formula; space group; method; result
SrNiRuGa2; I-4m2; r²SCAN; "Im ε_inter at ħω = 0.5 eV 31; Im ε_inter at ħω = 0.75 eV 36; Im ε_inter at ħω = 1 eV 48; Im ε_inter at ħω = 1.25 eV 36; Im ε_inter at ħω = 1.5 eV 28; Im ε_inter at ħω = 2 eV 15"
Ta14NbRu; Cmmm; r²SCAN; "Im ε_inter at ħω = 3 eV 16; Im ε_inter at ħω = 5 eV 14"
YPd2Zn9; I41/amd; r²SCAN; "Im ε_inter at ħω = 0.5 eV 163; Im ε_inter at ħω = 0.75 eV 66; Im ε_inter at ħω = 1 eV 40; Im ε_inter at ħω = 1.25 eV 26; Im ε_inter at ħω = 1.5 eV 26; Im ε_inter at ħω = 2 eV 19"
BaTeSe2; C222; r2SCAN+rVV10; "Im ε_inter at ħω = 0.5 eV 15; Im ε_inter at ħω = 0.75 eV 5.7; Im ε_inter at ħω = 1 eV 5.7; Im ε_inter at ħω = 1.25 eV 6.6; Im ε_inter at ħω = 1.5 eV 7.9; Im ε_inter at ħω = 2 eV 6.8"
Y3Ni2RhIn3; P-62m; r²SCAN; "Im ε_inter at ħω = 0.5 eV 60; Im ε_inter at ħω = 0.75 eV 46; Im ε_inter at ħω = 1 eV 27; Im ε_inter at ħω = 1.25 eV 20; Im ε_inter at ħω = 1.5 eV 17; Im ε_inter at ħω = 2 eV 15"
Rh4ZnAl3; Pmmm; r²SCAN; "Im ε_inter at ħω = 3 eV 13; Im ε_inter at ħω = 5 eV 4.5"
Sn5Te7; P-3m1; r2SCAN+rVV10; "Im ε_inter at ħω = 0.5 eV 50; Im ε_inter at ħω = 0.75 eV 19; Im ε_inter at ħω = 1 eV 11; Im ε_inter at ħω = 1.25 eV 11; Im ε_inter at ħω = 1.5 eV 14; Im ε_inter at ħω = 2 eV 14"
ScCoIr2B2; Cmmm; r²SCAN; "Im ε_inter at ħω = 0.5 eV 50; Im ε_inter at ħω = 0.75 eV 26; Im ε_inter at ħω = 1 eV 21; Im ε_inter at ħω = 1.25 eV 22; Im ε_inter at ħω = 1.5 eV 30; Im ε_inter at ħω = 2 eV 20"